Simulation summary

DFT-r2SCAN predicts that BaMgSn (P63/mmc) has a conventional cell volume (Z = 4) of 425.3 Å³.
DFT-HSE06 predicts that LaHfSbO6 (P312, #149) has a unit cell volume of 128.9 Å³ and a number of formula units Z of 1.
GAM gives BaLaPd2 (P4/mmm) a volume of the conventional unit cell (4 atoms) of 117.2 Å³.
revPBE predicts that ordered BaTe0.75S0.25 (Pm-3m, #221) has a cell volume V of 342.6 Å³ and a number of atoms in the cell of 8.
DFT-PBEsol gives LaAu2Sn2 (P2_1/m, #11) a unit-cell volume (Z = 2) of 238.6 Å³ and a volume per atom of 23.86 Å³.
AM05 gives Ti2VSi2 (P4/mbm, #127) a unit-cell volume (10 atoms) of 141.3 Å³.
PET-OMAD-S (machine-learned potential) gives AuP2I (Pmma) (remark: doubtful: it relaxed to a cell whose proportions differ from the given one's by over 8%) a volume of the unit cell (Z = 2) of 183.6 Å³.
DFT-r2SCAN gives Li5CuN2 (Pmmm, #47) a volume of the conventional unit cell (8 atoms) of 85.20 Å³.
DFT-r2SCAN gives ScPd2Sb (Immm, #71) a cell volume of 141.5 Å³ and a number of formula units Z of 2.
PET-OMAD-S (machine-learned potential) predicts that Ga3AlSb2P2 (Cmm2) has a conventional cell volume (16 atoms) of 385.9 Å³.
DFT-r2SCAN gives half-Heusler GdNiBi a unit cell volume of 273.6 Å³, a number of formula units Z of 4 and a volume per atom of 22.80 Å³.
DFT-HSE06 gives NaLiBaGeO4 (I-4, #82) a volume of the unit cell (Z = 2) of 220.0 Å³.
DFT-r2SCAN gives Co4Ni5Pt (Amm2) a cell volume V of 223.1 Å³ and a number of formula units Z of 2.
rev-vdW-DF2 gives Ni5Sn (Cmmm, #65) a unit cell volume of 144.2 Å³ and a number of formula units Z of 2.
PET-OMAD-S (machine-learned potential) gives Na2SO4-V a cell volume V of 714.8 Å³ and a number of atoms in the cell of 56.
LAK predicts that Na2AgAuTe2 (P-6m2) has a cell volume of 170.6 Å³, a number of atoms in the cell of 6 and a volume per atom of 28.43 Å³.